Calculated properties

## Rh2O3(II)-type In2O3
GGA-PBEsol results
unit cell volume: 247.6 Å³
number of atoms in the cell: 20

## NdCsS2 (P63/mmc)
PBEsol+U results
unit cell volume: 239.4 Å³
number of formula units Z: 2

## Hg2Cd2MgTe5 (R3m)
HSE06 hybrid DFT results
unit cell volume (hexagonal axes, 30 atoms): 1051 Å³
volume per atom: 35.02 Å³

## Ruddlesden-Popper Fe2La2BaO7
r2SCAN meta-GGA results
unit cell volume: 320.9 Å³
number of formula units Z: 2

## Th3P4-type Tb3S4
r2SCAN meta-GGA results
unit cell volume: 576.8 Å³
number of formula units Z: 4

## GeSi3 (C2/m)
GGA-PBE results
unit cell volume: 338.6 Å³
number of formula units Z: 4
volume per atom: 21.16 Å³

## AlGa3N4 (Cm)
GGA-PBEsol results
unit cell volume: 178.2 Å³
number of formula units Z: 2

## In2Al2NP3 (Amm2)
r2SCAN meta-GGA results
unit cell volume: 319.9 Å³
number of atoms in the cell: 16

## Ag3LiO2 (Pn-3m)
r2SCAN meta-GGA results
unit cell volume (12 atoms): 173.1 Å³
volume per atom: 14.43 Å³

## C4H10F4PbS2 (P21/c)
r²SCAN+D3(BJ) results
unit cell volume (Z = 4): 892.0 Å³

## Cd3Sn3S2Se4 (P-3m1)
r2SCAN meta-GGA results
unit cell volume (Z = 1): 289.2 Å³
volume per atom: 24.10 Å³

## La2O3 (P-3m1)
DFT-LDA results
unit cell volume (Z = 1): 77.76 Å³

## Cs2Cd3Te4 (P2/c)
r²SCAN+rVV10 results
unit cell volume (Z = 2): 683.1 Å³

## TiAs2O6F2 (P-3)
HSE06+D3 results
unit cell volume: 156.9 Å³
number of formula units Z: 1
volume per atom: 14.26 Å³

## Ag6In2BiSb (P-6m2)
r2SCAN meta-GGA results
unit cell volume: 229.5 Å³
number of formula units Z: 1
volume per atom: 22.95 Å³

## BaMg3La2 (P4/mmm)
GGA-PBEsol results
unit cell volume (6 atoms): 195.8 Å³

## Ir8Ta (I4/mmm)
GGA-PBEsol results
unit cell volume: 258.0 Å³
number of atoms in the cell: 18

## In8MgLa2 (P4/mmm)
r2SCAN meta-GGA results
unit cell volume: 296.8 Å³
number of formula units Z: 1

## Co2CaSiSb (I4mm)
MACE-MPA-0 (machine-learned potential) results
unit cell volume: 169.9 Å³
number of formula units Z: 2

## Ag4BN2Cl (P4/mmm)
PET-OMAD-S (machine-learned potential) results
unit cell volume: 123.3 Å³
number of formula units Z: 1

## Ga2VNb2 (P4/mbm)
r²SCAN+rVV10 results
unit cell volume (Z = 2): 158.9 Å³

## Rb2MnF4 (I4/mmm)
rMS-RPBEl results
remark: not the ground state
unit cell volume (14 atoms): 273.9 Å³

## BeNaP (P4/nmm)
r2SCAN meta-GGA results
unit cell volume (6 atoms): 94.26 Å³

## Al2GaScN4 (P3m1)
DFT-LDA results
unit cell volume: 90.62 Å³
number of atoms in the cell: 8
volume per atom: 11.33 Å³

## CoNi2Zn (Cmmm)
r2SCAN meta-GGA results
unit cell volume (8 atoms): 89.52 Å³
volume per atom: 11.19 Å³

## AlLiNa2I4 (I4/mmm)
r2SCAN meta-GGA results
unit cell volume (Z = 2): 528.2 Å³
volume per atom: 33.01 Å³

## RuW11 (Immm)
GFN1-xTB (tight binding) results
unit cell volume (24 atoms): 406.6 Å³

## Na2AlGe (P4/nmm)
r2SCAN meta-GGA results
unit cell volume: 201.0 Å³
number of atoms in the cell: 8
volume per atom: 25.13 Å³

## BaFe2Si (P63/mmc)
HISS results
remark: doubtful: the cell isn't fully relaxed
unit cell volume (Z = 2): 183.4 Å³

## calcite-type ScBO3 (R-3c)
vdW-DF-cx results
unit cell volume (hexagonal axes): 298.7 Å³
number of formula units Z: 6

## Mg2Au2Y (I4/mmm)
r²SCAN+SOC results
unit cell volume: 211.6 Å³
number of atoms in the cell: 10

## MoAsF (R3m)
PET-MAD-S 1.6+D3(BJ) (machine-learned potential) results
unit cell volume (hexagonal axes): 146.1 Å³
number of atoms in the cell: 9